Formula & Symmetry & Case & Functional & Remark & Calculated band gap [eV] & experiment \\
\hline
C₁₈H₁₀Br₂N₂ & P2₁/c, #14 & - & LDA & - & 2.02 & - \\
BaNiNpO₆ & C2, #5 & - & HSE06 & - & 2.47 & - \\
LiSr₂TcH₆ & P3̄m1, #164 & - & HSE06 & - & 2.78 & - \\
ordered GaP₀.₆Sb₀.₄ & R3m, #160 & +3% biaxial strain in the (11-20) plane, other dimensions held & HSE06 & - & 0.00 & - \\
ordered Sr₀.₅Ca₀.₅In₂O₄ & R3m, #160 & - & HSE06 & - & 2.23 & - \\
Pb₃CdSnS₅ & R3m, #160 & +0.5% uniaxial strain along [0001] & HSE06 & - & 0.75 & - \\
La₂SnO & P4/nmm, #129 & - & HSE06 & - & 0.00 & - \\
Ho3NTe3 & Pnma & - & HSE06 & 4f levels left out & 0.94 & - \\
lead hydroxyiodide & Pnma, #62 & - & r2SCAN & - & 3.24 & - \\
BaMgO₂ & P3₁21, #152 & - & r2SCAN & - & 3.79 & - \\
Hg₂AuAlSe₄ & I4̄2m, #121 & - & r2SCAN+rVV10 & - & 0.00 & - \\
wurtzite boron phosphide & - & -3.6% uniaxial strain along [0001] & GFN1-xTB (tight binding) & - & 2.48 & unstrained BP (F-43m): band gap = 2.0 eV (298 K) \\